We ran r2SCAN+SOC on Nb3AlN [Cmcm] and found that its unit-cell volume is 293.6 Å³ and its number of formula units Z is 4.
When Al9Y3N2 [P-3m1] is calculated with r2SCAN+D3(BJ), the unit-cell volume is 254.9 Å³ and the number of atoms in the cell is 14.
When YCuOTe [P3m1] is calculated with DFT (PBE), the unit-cell volume (4 atoms) is 85.85 Å³.
When HfTi3O8 [I-42m] is calculated with DFT (PBEsol), the unit-cell volume is 240.5 Å³, the number of formula units Z is 2 and the volume per atom is 10.02 Å³.
When Mn [P4132] is calculated with DFT (r2SCAN), the unit-cell volume (20 atoms) is 285.6 Å³.
When ordered CuGa0.5Al0.5S2 [I-42m] is calculated with r2SCAN+D3(BJ)-ATM, the unit-cell volume (16 atoms) is 291.7 Å³ and the volume per atom is 18.23 Å³.
When BiScTe3 [R3m] is calculated with r2SCAN+rVV10, the unit-cell volume (hexagonal axes, 15 atoms) is 486.0 Å³.
When K2HgSe [Fm-3m] is calculated with DFT (r2SCAN), the unit-cell volume (Z = 4) is 501.0 Å³.
We ran DFT (r2SCAN) on Ba2Ni9B6 [R-3c] and found that its unit-cell volume (hexagonal axes) is 1237 Å³ and its number of formula units Z is 6.
When α-PbO2-type GeO2 is calculated with DFT (PBEsol), the unit-cell volume is 110.8 Å³ and the number of atoms in the cell is 12.
When Al2CS [R3m] is calculated with DFT (PBEsol), the unit-cell volume (hexagonal axes, Z = 3) is 185.4 Å³.
We ran optB88-vdW on WN2 [P-6m2] and found that its unit-cell volume (3 atoms) is 29.01 Å³.
We ran hybrid DFT (HSE06) on Cs4Fe2O3Te2 [P-3m1] and found that its unit-cell volume is 377.7 Å³ and its number of atoms in the cell is 11.
We ran DFT (r2SCAN) on Fe6GeSi [P4/mmm] and found that its unit-cell volume (8 atoms) is 92.80 Å³ and its volume per atom is 11.60 Å³.
When WCu3 [Fm-3m] is calculated with EAM (force field), the unit-cell volume is 213.0 Å³ and the number of formula units Z is 4.
When Al3Pt [Pm-3n] is calculated with PET-OMAD-S (machine-learned potential), the unit-cell volume (8 atoms) is 120.6 Å³ and the volume per atom is 15.07 Å³.
We ran DFT (PBEsol) on 6R-CaGe2 [R-3m] and found that its unit-cell volume (hexagonal axes) is 412.4 Å³ and its number of atoms in the cell is 18.
When full-Heusler Co2VGa is calculated with revPBE, the unit-cell volume (Z = 4) is 194.7 Å³.
We ran MACE-MPA-0 (machine-learned potential) on TiNb3C2P2 [P3m1] and found that its unit-cell volume (Z = 1) is 107.2 Å³ and its volume per atom is 13.40 Å³.
When ordered Zr2Co2Al0.5Ga0.5 [C2/m] is calculated with DFT (PBEsol) (remark: doubtful: it relaxed to a cell whose proportions differ from the given one's by over 8%), the unit-cell volume (20 atoms) is 308.7 Å³.
We ran MACE-MPA-0 (machine-learned potential) on ordered Sr0.5Ca0.5HfO3 [I-42m] and found that its unit-cell volume is 270.8 Å³ and its number of atoms in the cell is 20.
When TiMo2 [Fd-3m] is calculated with MACE-MPA-0 (machine-learned potential), the unit-cell volume (Z = 8) is 400.4 Å³.
When CrFeNi2 [P4/mmm] is calculated with DFT (r2SCAN), the unit-cell volume (Z = 1) is 45.56 Å³ and the volume per atom is 11.39 Å³.
When Mn2Pd3Cu [P4/mmm] is calculated with DFT (r2SCAN) (remark: not the ground state), the unit-cell volume is 86.51 Å³ and the number of formula units Z is 1.
We ran r2SCANh on MgCd3Te4 [Amm2] and found that its unit-cell volume is 557.9 Å³ and its number of formula units Z is 2.
We ran PET-OMat-S (machine-learned potential) on RuNiSi2 [Pmn21] and found that its unit-cell volume (Z = 2) is 103.8 Å³.
We ran r2SCAN+U on Na5Fe4O9 [Imm2] and found that its unit-cell volume (36 atoms) is 499.0 Å³ and its volume per atom is 13.86 Å³.
When Mo2WN3 [P-6m2] is calculated with PET-OMat-S (machine-learned potential), the unit-cell volume is 61.45 Å³ and the number of atoms in the cell is 6.
When Mn4CuS8 [F-43m] is calculated with DFT (PBEsol) (remark: not the ground state), the unit-cell volume is 771.2 Å³ and the number of formula units Z is 4.
We ran DFT (r2SCAN) on CoPO [P213] and found that its unit-cell volume is 125.5 Å³, its number of atoms in the cell is 12 and its volume per atom is 10.46 Å³.
We ran rev-vdW-DF2 on Rh3Sn [Pm-3m] and found that its unit-cell volume (4 atoms) is 60.85 Å³ and its volume per atom is 15.21 Å³.
When CaSc2ZrO6 [R3] is calculated with DFT (r2SCAN), the unit-cell volume (hexagonal axes) is 375.2 Å³ and the number of atoms in the cell is 30.